PBEsol+U+SOC predicts that Pu2O2ICl in P4mm (remark: another spin order may be lower) has a net magnetic moment of 9.35 μB/formula unit.
r²SCAN gives Na2CuV2O4F6·2H2O in P21/c a net magnetic moment of 1.00 μB/formula unit.
r²SCAN predicts that PtAsP in P213 has a net magnetic moment of 0.00 μB/formula unit.
r²SCAN gives Ge31Si in P-4m2 a net magnetic moment of 0.00 μB/formula unit.
HSE06 gives BaTi2Nb2O6 in I4/mmm a net magnetic moment of 0.00 μB/formula unit.
r²SCAN+rVV10 gives In2SnS in I-42d a net magnetic moment of 0.00 μB/formula unit.
r²SCAN predicts that Fe8Ir in I4/mmm has a net magnetic moment of 22.53 μB/formula unit.
r²SCAN gives BaMn4O12 in Im-3m a net magnetic moment of 0.00 μB/formula unit.
r²SCAN+rVV10 predicts that Cs2MoS4 in Pnma has a net magnetic moment of 0.00 μB/formula unit.
r²SCAN predicts that Be3ZnGa4As4Te4 in P2221 has a net magnetic moment of 0.00 μB/formula unit.
r²SCAN predicts that CaMn3Al9 in C2/m has a net magnetic moment of 0.00 μB/formula unit.
r²SCAN predicts that HfTiMoC3 in P-3m1 has a net magnetic moment of 0.00 μB/formula unit.